[r2SCAN] BaNd2Mo4O16 (C2/c): average Bader volume of Ba = 25.0 Å3, average Bader volume of Nd = 15.9 Å3, average Bader volume of Mo = 9.9 Å3, average Bader volume of O = 14.8 Å3
[r2SCAN] SrPt2Sn2 (P4/nmm): average Bader volume of Sr = 19.2 Å3, average Bader volume of Pt = 27.2 Å3, average Bader volume of Sn = 21.2 Å3
[r2SCAN+rVV10] orthorhombic HfAg3Cl8 (C222): average Bader volume of Ag = 18.2 Å3, average Bader volume of Hf = 11.4 Å3, average Bader volume of Cl = 28.5 Å3
[r2SCAN] hexagonal CoTa6As2 (P-62m): average Bader volume of Ta = 15.7 Å3, average Bader volume of Co = 14.4 Å3, average Bader volume of As = 19.3 Å3
[r2SCAN+U] BaZnFeF7 (P21/c): average Bader volume of Ba = 23.4 Å3, average Bader volume of Zn = 8.5 Å3, average Bader volume of Fe = 7.2 Å3, average Bader volume of F = 13.3 Å3
[r2SCAN] rhombohedral Mn7V6 (R-3m): average Bader volume of V = 12.0 Å3, average Bader volume of Mn = 13.6 Å3
[r2SCAN] tetragonal Ru5V2TiB2 (P4/mbm): average Bader volume of Ti = 8.5 Å3, average Bader volume of V = 10.1 Å3, average Bader volume of Ru = 16.1 Å3, average Bader volume of B = 6.9 Å3
[r2SCAN] Li5Ca7Sn11 (Cmcm): average Bader volume of Li = 4.2 Å3, average Bader volume of Ca = 16.0 Å3, average Bader volume of Sn = 45.2 Å3
[r2SCAN] tetragonal Rh2TiY (P4/mmm): average Bader volume of Y = 14.7 Å3, average Bader volume of Ti = 9.5 Å3, average Bader volume of Rh = 22.4 Å3
[r2SCAN+U] orthorhombic MoZr2CeO8 (Cmmm): average Bader volume of Ce = 15.6 Å3, average Bader volume of Zr = 10.3 Å3, average Bader volume of Mo = 10.6 Å3, average Bader volume of O = 14.0 Å3
[r2SCAN+rVV10] monoclinic Ra2N2I (C2/c): average Bader volume of Ra = 31.6 Å3, average Bader volume of N = 16.2 Å3, average Bader volume of I = 48.9 Å3
[r2SCAN] trigonal Zr8C3Sb2N3 (P-3m1): average Bader volume of Zr = 12.8 Å3, average Bader volume of C = 14.7 Å3, average Bader volume of Sb = 27.5 Å3, average Bader volume of N = 13.1 Å3
[r2SCAN] tetragonal CuYbAs2 (P4/nmm): average Bader volume of Yb = 15.2 Å3, average Bader volume of Cu = 12.8 Å3, average Bader volume of As = 23.0 Å3
[r2SCAN+rVV10] CuGaTe4Cl4 (P21/c): average Bader volume of Cu = 15.7 Å3, average Bader volume of Ga = 10.9 Å3, average Bader volume of Te = 33.8 Å3, average Bader volume of Cl = 31.6 Å3
[r2SCAN+rVV10] La3SnS2 (Immm): average Bader volume of La = 23.7 Å3, average Bader volume of Sn = 41.0 Å3, average Bader volume of S = 30.0 Å3
[r2SCAN] Cr2Co5Ir (Amm2): average Bader volume of Cr = 9.8 Å3, average Bader volume of Co = 11.3 Å3, average Bader volume of Ir = 17.3 Å3
[r2SCAN+rVV10] orthorhombic WCs2S4 (Pnma): average Bader volume of Cs = 37.3 Å3, average Bader volume of W = 15.2 Å3, average Bader volume of S = 35.2 Å3
[r2SCAN+U] Cu12Mo3O16(SO4)5 (Pm): average Bader volume of Cu = 9.9 Å3, average Bader volume of Mo = 10.8 Å3, average Bader volume of S = 3.5 Å3, average Bader volume of O = 14.0 Å3
[r2SCAN] hexagonal Au2Mg3Sr (P6/mmm): average Bader volume of Sr = 20.7 Å3, average Bader volume of Mg = 9.9 Å3, average Bader volume of Au = 44.3 Å3
[r2SCAN] monoclinic Ga4Zn2Y3 (C2/m): average Bader volume of Y = 16.5 Å3, average Bader volume of Zn = 19.5 Å3, average Bader volume of Ga = 23.4 Å3
[r2SCAN] trigonal TiBiAcO6 (P-31c): average Bader volume of Bi = 12.6 Å3, average Bader volume of Ac = 22.9 Å3, average Bader volume of Ti = 6.9 Å3, average Bader volume of O = 15.4 Å3
[r2SCAN] tetragonal Pd2CaAs2 (P4/mmm): average Bader volume of Ca = 14.2 Å3, average Bader volume of Pd = 19.5 Å3, average Bader volume of As = 21.4 Å3
[r2SCAN] CrRh2Pt (I-4m2): average Bader volume of Cr = 9.6 Å3, average Bader volume of Rh = 14.7 Å3, average Bader volume of Pt = 17.1 Å3
[r2SCAN] orthorhombic InCo2Tb (Pmma): average Bader volume of Tb = 17.8 Å3, average Bader volume of Co = 14.3 Å3, average Bader volume of In = 26.2 Å3
[r2SCAN+rVV10] triclinic C13H10ClFO3S2 (P-1): average Bader volume of C = 8.9 Å3, average Bader volume of H = 6.4 Å3, average Bader volume of O = 16.8 Å3, average Bader volume of S = 23.4 Å3, average Bader volume of Cl = 28.9 Å3, average Bader volume of F = 15.8 Å3
[r2SCAN] Ni3Cu2Zn2 (C2/m): average Bader volume of Ni = 11.4 Å3, average Bader volume of Cu = 11.6 Å3, average Bader volume of Zn = 11.3 Å3
[r2SCAN] tetragonal Tc2NbZr (P4/mmm): average Bader volume of Zr = 13.3 Å3, average Bader volume of Nb = 13.8 Å3, average Bader volume of Tc = 20.0 Å3
[r2SCAN] TaNiPtCu (I-4m2): average Bader volume of Ta = 12.6 Å3, average Bader volume of Ni = 11.8 Å3, average Bader volume of Pt = 18.7 Å3, average Bader volume of Cu = 11.4 Å3
[r2SCAN+rVV10] tetragonal AlCd2LiTe4 (I-4): average Bader volume of Li = 3.9 Å3, average Bader volume of Cd = 24.4 Å3, average Bader volume of Al = 8.4 Å3, average Bader volume of Te = 48.3 Å3
[r2SCAN+U] rhombohedral PtNiSr3O6 (R-3c): average Bader volume of Sr = 15.9 Å3, average Bader volume of Ni = 10.8 Å3, average Bader volume of Pt = 11.8 Å3, average Bader volume of O = 13.1 Å3
[r2SCAN] NbPtSi (P-62m): average Bader volume of Nb = 13.7 Å3, average Bader volume of Pt = 20.1 Å3, average Bader volume of Si = 11.9 Å3
[r2SCAN] tetragonal SnPt9Hf2 (P4/mmm): average Bader volume of Hf = 11.3 Å3, average Bader volume of Pt = 17.5 Å3, average Bader volume of Sn = 14.0 Å3